r2SCAN meta-GGA gives U$_{4}$Re$_{7}$Si$_{6}$ [Im$\bar{3}$m] a permittivity at 633 nm (ε1) of 12 and a permittivity at 633 nm (ε2) of 32.
r2SCAN meta-GGA predicts that LaAu$_{2}$GaAl [P4/nmm] has a permittivity at 633 nm (ε1) of -1.9 and a permittivity at 633 nm (ε2) of 15.